Simulation summary

- Rh2O3(II)-type Ga2O3: r2SCANh volume of the unit cell 185.6 Å³, number of atoms in the cell 20
- SnHf3Se8 (P2, No. 3): PBEsol+D3(BJ)-ATM unit cell volume 287.1 Å³, number of atoms in the cell 12
- ThRb2F6 (P-62m, No. 189): r2SCAN+rVV10 volume of the conventional unit cell 152.5 Å³, number of atoms in the cell 9
- LiF: MACE-MPA-0 (machine-learned potential) unit cell volume (Z = 4) 68.93 Å³, volume per atom 8.616 Å³
- TaSbO5 (I4mm, No. 107): MACE-MPA-0 (machine-learned potential) cell volume V (Z = 2) 265.6 Å³
- PtPdTe2 (R3m, No. 160): rev-vdW-DF2 volume of the unit cell (hexagonal axes, Z = 3) 277.2 Å³
- 4H-Ge: r2SCAN+rVV10 volume of the conventional unit cell 180.6 Å³, number of atoms in the cell 8, volume per atom 22.57 Å³
- PbSiGe2 (Pmn21): PET-OMAD-S (machine-learned potential) unit cell volume (8 atoms) 206.5 Å³, volume per atom 25.81 Å³
- 1T-HfSe2: optB88-vdW unit-cell volume 76.92 Å³, number of formula units Z 1
- Al3PSb2 (I-4m2, No. 119): DFT-PBE unit-cell volume 320.7 Å³, number of atoms in the cell 12
- Pt8Ba4As3P (C222, No. 21): DFT-r2SCAN unit cell volume 874.4 Å³, number of formula units Z 2, volume per atom 27.32 Å³
- Sr3Cs2Cl8 (C2/m, No. 12): r2SCAN+rVV10 unit cell volume 1009 Å³, number of formula units Z 2
- CoFeB2 (Amm2, No. 38): MACE-MPA-0 (machine-learned potential) unit cell volume 62.43 Å³, number of atoms in the cell 8, volume per atom 7.804 Å³
- SnGe3Si6 (Imm2): PET-MAD-S 1.6 (machine-learned potential) volume of the unit cell 443.5 Å³, number of atoms in the cell 20
- Gd2PbSe4 (I-42d): PBE+U unit cell volume (28 atoms) 718.8 Å³
- AuLaCN2 (P21/m, No. 11): DFT-r2SCAN cell volume V 170.0 Å³, number of formula units Z 2